According to r2SCANh, Ba<sub>7</sub>SnNb<sub>16</sub>O<sub>48</sub> (Fmm2, #42) has a cell volume V of 3997 Å³ and a number of atoms in the cell of 288.
According to HSE, La<sub>2</sub>Cu<sub>2</sub>Al<sub>3</sub>Ga<sub>3</sub> (C2, #5) has a cell volume V of 387.5 Å³, a number of formula units Z of 2 and a volume per atom of 19.37 Å³.
At the r²SCAN level, antiperovskite Lu<sub>3</sub>InN (Pm-3m, #221) shows a cell volume V of 101.0 Å³ and a number of atoms in the cell of 5.
At the PET-OMat-S (machine-learned potential) level, Au5Sn (R32) shows a cell volume V (hexagonal axes, Z = 3) of 340.1 Å³ and a volume per atom of 18.90 Å³.